Simulation summary

Compound  Symmetry  Case  Theory  Volume per atom [Å³ per atom]
ordered Ba0.5Sr1.5Pd  C2/m  -  r2SCAN+rVV10  37.7
ScTaP2O12S  Cc  -  r²SCAN  14.6
SnZr6Si2  P21/m  -  r²SCAN  20.9
Al5ScN6  P-4m2  -0.8% equibiaxial strain in (110)  PET-MAD-S 1.6 (machine-learned potential)  11.0